DFT results

We ran r²SCAN shifted to the HSE06 gap on RaPdTeO6 (space group No. 149) and found that its refractive index at long wavelengths is 2.09, its electronic permittivity is 4.35, its refractive index at 589 nm is 2.18, its birefringence at long wavelengths is 0.167, its birefringence at 589 nm is 0.209 and its Abbe number is 14.
When C8H6O6Pb (space group No. 2) is calculated with r²SCAN+rVV10 shifted to the HSE06 gap, the refractive index at long wavelengths is 1.89, the electronic permittivity is 3.59, the refractive index at 589 nm is 1.95, the birefringence at long wavelengths is 0.354, the birefringence at 589 nm is 0.408 and the Abbe number is 20.
When RuBrCl6 (space group C2/c) is calculated with r²SCAN+rVV10 shifted to the HSE06 gap, the refractive index at long wavelengths is 2.52, the electronic permittivity is 6.35, the refractive index at 589 nm is 2.54, the birefringence at long wavelengths is 0.693, the birefringence at 589 nm is 0.708 and the onset of direct absorption at 1 per μm is 1.51 eV.
When TlNO2 (space group No. 152) is calculated with r²SCAN shifted to the HSE06 gap, the refractive index at long wavelengths is 2.02, the electronic permittivity is 4.07, the refractive index at 589 nm is 2.10, the birefringence at long wavelengths is 0.089, the birefringence at 589 nm is 0.090 and the Abbe number is 15.
When CsGdTe2 (space group P63/mmc) is calculated with r²SCAN+rVV10 shifted to the HSE06 gap, the refractive index at long wavelengths is 2.49, the electronic permittivity is 6.20, the refractive index at 589 nm is 2.83, the birefringence at long wavelengths is 0.118, the birefringence at 589 nm is 0.281 and the onset of direct absorption at 1 per μm is 2.33 eV.
When TbFe3(BO3)4 (space group No. 152) is calculated with r²SCAN+U shifted to the HSE06 gap, the refractive index at long wavelengths is 1.93, the electronic permittivity is 3.71, the refractive index at 589 nm is 1.98, the birefringence at long wavelengths is 0.079, the birefringence at 589 nm is 0.088 and the Abbe number is 22.
We ran r²SCAN+rVV10 shifted to the HSE06 gap on BaAu2F12 (space group No. 1) and found that its refractive index at long wavelengths is 1.75, its electronic permittivity is 3.06, its refractive index at 589 nm is 1.79, its birefringence at long wavelengths is 0.031, its birefringence at 589 nm is 0.034 and its Abbe number is 25.
When C3H8N10O4 (space group No. 2) is calculated with r²SCAN+rVV10 shifted to the HSE06 gap, the refractive index at long wavelengths is 1.77, the electronic permittivity is 3.13, the refractive index at 589 nm is 1.83, the birefringence at long wavelengths is 0.327, the birefringence at 589 nm is 0.371 and the Abbe number is 16.